Calculated properties

1. orthorhombic GeSe: r²SCAN+SOC (remark: The undoped crystal's own electrons and holes change the coefficient by 10 μV/K or more up to 10¹⁸ per cm³ at 900 K, and the second set's often at heavier doping and lower temperature too. Those values hang on the gap, and on giving electrons and holes the same relaxation time. r2SCAN usually makes a gap too narrow. HSE06 gives these bands a gap of 1.34 eV) undoped Seebeck coefficient (a, 600 K) -717 μV/K, undoped Seebeck coefficient (a, 900 K) -504 μV/K, undoped Seebeck coefficient (b, 600 K) -110 μV/K, undoped Seebeck coefficient (b, 900 K) -55 μV/K, undoped Seebeck coefficient (c, 600 K) -203 μV/K, undoped Seebeck coefficient (c, 900 K) -226 μV/K